ScFeSi2 [Pbam]
functional: r²SCAN
shear modulus: 96.5 GPa
E: 230 GPa
negative ratio of transverse to axial strain: 0.19
density: 4.59 g/cc
bulk modulus (K): 123 GPa
universal anisotropy: 0.15
experimental value: ScFeSi2 (Cmce): density 4.52 g/cm³ (X-ray density, X-ray diffraction)

AgAl₃Si₂Y₃ [P6̄2m, no. 189]
functional: r²SCAN
shear modulus: 53.6 GPa
E: 134 GPa
negative ratio of transverse to axial strain: 0.25
density: 4.75 g/cc
bulk modulus (K): 90.2 GPa
universal anisotropy: 0.68

Zr3Mn2In3 [P-62m]
functional: r²SCAN
shear modulus: 52.1 GPa
E: 131 GPa
negative ratio of transverse to axial strain: 0.26
density: 7.42 g/cc
bulk modulus (K): 91.8 GPa
universal anisotropy: 0.49

Co₇Ti₂ [Fmmm, no. 69]
functional: r²SCAN
shear modulus: 78.2 GPa
E: 205 GPa
negative ratio of transverse to axial strain: 0.31
density: 7.83 g/cc
bulk modulus (K): 179 GPa
universal anisotropy: 0.49